First-principles data

Task: estimate the DFT-HSE06 result for the yttrium manganese gallium carbide YMn2Ga2C in P4/mmm, No. 123 (uniaxially strained by -2% along [100]).
Answer: density of electronic states g(E) within roughly 0.2 eV on either side of the Fermi level 0.298 states/eV per atom, spin polarization near EF -1.88 %, maximum spin magnetic moment on a single atom 3.266 μB, total energy per atom referenced to zero strain 3.488 meV per atom and stress along the uniaxial loading direction (positive for tension) -3.901 GPa

Task: estimate the HSEsol result for WVGe2Si2 in Amm2, No. 38.
Answer: density of electronic states g(E) within roughly 0.2 eV on either side of the Fermi level 0.278 states/eV per atom

Q: What does DFT-r2SCAN give for Mg2Au3Zn3 intermetallic in Amm2, No. 38?
A: The density of electronic states g(E) within roughly 0.2 eV on either side of the Fermi level is 0.221 states/eV per atom.

Q: What does DFT-PBEsol give for the titanium carbide Ti4C in I4_1/amd, No. 141 (constrained to the V4C lattice)?
A: The density of electronic states g(E) within roughly 0.2 eV on either side of the Fermi level is 0.937 states/eV per atom.

Q: What does DFT-r2SCAN give for a (100)-oriented surface of TaPd2 intermetallic in Immm, No. 71 (5.7 Å thin film)?
A: The density of electronic states g(E) within roughly 0.2 eV on either side of the Fermi level is 1.071 states/eV per atom.

Q: What does r2SCAN-L give for ZrCu2Ga intermetallic in P6_3/mmc, No. 194?
A: The density of electronic states g(E) within roughly 0.2 eV on either side of the Fermi level is 0.456 states/eV per atom.

Q: What does DFT-HSE06 give for Sc4PdAg3 in P4/mmm?
A: The density of electronic states g(E) within roughly 0.2 eV on either side of the Fermi level is 0.580 states/eV per atom.

Task: estimate the DFT-HSE06 result for a (101)-oriented surface of Sc4Zn intermetallic in I4/mmm, No. 139 (9.6 Å thin film).
Answer: density of electronic states g(E) within roughly 0.2 eV on either side of the Fermi level 0.851 states/eV per atom

Q: What does DFT (LDA) give for SrPtZn2Ga intermetallic in Imm2, No. 44?
A: The density of electronic states g(E) within roughly 0.2 eV on either side of the Fermi level is 0.429 states/eV per atom.

Task: estimate the mBEEF result for NbCoNiAl intermetallic in F-43m, No. 216 (at a pressure of 4.5 GPa).
Answer: density of electronic states g(E) within roughly 0.2 eV on either side of the Fermi level 0.634 states/eV per atom, average Fermi velocity 3.111 10⁵ m/s, spin polarization near EF -50.37 % and maximum spin magnetic moment on a single atom 1.429 μB

Q: What does MS0 give for the titanium tantalum carbide Ti2TaC3 in P-3m1, No. 164?
A: The density of electronic states g(E) within roughly 0.2 eV on either side of the Fermi level is 0.236 states/eV per atom.

Q: What does HSE03+SOC give for HfGe2 in Cmcm (+2% uniaxial strain along [001])?
A: The density of electronic states g(E) within roughly 0.2 eV on either side of the Fermi level is 0.270 states/eV per atom.

Q: What does DFT-HSE06 give for a (101)-oriented surface of RuPt5 intermetallic in P4/mmm, No. 123 (8.0 Å thin film)?
A: The density of electronic states g(E) within roughly 0.2 eV on either side of the Fermi level is 0.957 states/eV per atom.

Q: What does DFT-r2SCAN give for CoNi2Ga3 in P4/mmm?
A: The density of electronic states g(E) within roughly 0.2 eV on either side of the Fermi level is 0.482 states/eV per atom.

Task: estimate the DFT-HSE06 result for Ni3InSn2 intermetallic in P6/mmm, No. 191 (biaxially strained by +3% in the (0001) plane).
Answer: density of electronic states g(E) within roughly 0.2 eV on either side of the Fermi level 0.229 states/eV per atom, total energy per atom referenced to zero strain 21.34 meV per atom and mean in-plane stress (negative in compression) 6.359 GPa

Task: estimate the DFT-r2SCAN result for the samarium nickel zinc oxide Sm2NiZnO6 in C2/m, No. 12.
Answer: density of electronic states g(E) within roughly 0.2 eV on either side of the Fermi level 0.933 states/eV per atom, spin polarization near EF 100 % and maximum spin magnetic moment on a single atom 4.890 μB

Task: estimate the DFT-r2SCAN result for ordered Sn0.5Ge0.5 in Pmma, No. 51.
Answer: density of electronic states g(E) within roughly 0.2 eV on either side of the Fermi level 0.063 states/eV per atom

Task: estimate the N12 result for Ag9Cu in P4/m.
Answer: density of electronic states g(E) within roughly 0.2 eV on either side of the Fermi level 0.273 states/eV per atom

Task: estimate the rev-vdW-DF2 result for FeNi3Al4 in P4/mmm.
Answer: density of electronic states g(E) within roughly 0.2 eV on either side of the Fermi level 0.586 states/eV per atom

Q: What does DFT-r2SCAN give for a (001)-oriented surface of yttrium platinum germanide YPt4Ge in Pmma, No. 51 (13.7 Å thin film)?
A: The density of electronic states g(E) within roughly 0.2 eV on either side of the Fermi level is 0.391 states/eV per atom.

Q: What does r2SCAN+D3(BJ)-ATM give for Hf3TaN3 in R3m (on the lattice of Hf3ZrN3)?
A: The density of electronic states g(E) within roughly 0.2 eV on either side of the Fermi level is 0.377 states/eV per atom.

Q: What does rev-vdW-DF2 give for TiPdAu intermetallic in I4mm, No. 107?
A: The density of electronic states g(E) within roughly 0.2 eV on either side of the Fermi level is 0.531 states/eV per atom and the average Fermi velocity is 3.590 10⁵ m/s.

Task: estimate the DFT (LDA) result for W2Ge3 in I4/mmm.
Answer: density of electronic states g(E) within roughly 0.2 eV on either side of the Fermi level 0.478 states/eV per atom

Q: What does DFT-r2SCAN give for 1T-TiSe2 (under +3% shear between [1-100] and [0001])?
A: The density of electronic states g(E) within roughly 0.2 eV on either side of the Fermi level is 0.233 states/eV per atom and the average Fermi velocity is 3.274 10⁵ m/s.